Computed values

Task: estimate the DFT (r2SCAN) result for CsRbAl2S4 [C2].
Answer: conventional cell volume 481.0 Å³ and number of formula units Z 2